With SevenNet-0 (machine-learned potential), we obtain for anatase-type SnO2 a unit-cell volume of 170.9 Å³ and a number of formula units Z of 4. Calculations on TiSe2 (I41/amd) with LDA yield a unit-cell volume of 247.9 Å³ and a number of atoms in the cell of 12. With GGA-PBEsol, we obtain for K2PtAs2 (Cmcm) a unit-cell volume (Z = 4) of 546.2 Å³. With GGA-PBEsol, we obtain for UNi2Ge2 (I4/mmm) a unit-cell volume of 153.9 Å³ and a number of atoms in the cell of 10. With PET-OMat-S (machine-learned potential), we obtain for MgCd2Se3 (P-3m1) a unit-cell volume of 137.0 Å³ and a number of atoms in the cell of 6. Calculations on Rb2Cd2SbP (P-6m2) with r²SCAN+rVV10 yield a unit-cell volume (6 atoms) of 198.5 Å³. With LDA, we obtain for Heusler FeCo2Ge a unit-cell volume (Z = 4) of 174.4 Å³. Calculations on SrAg5 (P6/mmm) with r²SCAN yield a unit-cell volume (6 atoms) of 129.8 Å³. With r²SCAN, we obtain for half-Heusler ZrPtSn a unit-cell volume (Z = 4) of 259.3 Å³. Calculations on Sb4O6I (C2/m) with r²SCAN+rVV10 yield a unit-cell volume (Z = 4) of 808.3 Å³. With SevenNet-0 (machine-learned potential), we obtain for Mo10CuNiAl4 (I-42m) a unit-cell volume of 482.9 Å³, a number of atoms in the cell of 32 and a volume per atom of 15.09 Å³. With r²SCAN, we obtain for Cu7Si (Fm-3m) a unit-cell volume (Z = 4) of 368.3 Å³ and a volume per atom of 11.51 Å³. Calculations on NaLi3Pa2Te6 (C2/m) with r²SCAN+rVV10 yield a unit-cell volume of 707.0 Å³ and a number of formula units Z of 2. Calculations on BaSrTiNbO6 (F-43m) with AM05 yield a unit-cell volume of 512.8 Å³ and a number of atoms in the cell of 40. With HSE06, we obtain for delafossite PdCoO2 (R-3m) a unit-cell volume (hexagonal axes) of 122.1 Å³ and a number of formula units Z of 3. Calculations on V6C5 (P3112) with r²SCAN yield a unit-cell volume (Z = 3) of 320.1 Å³.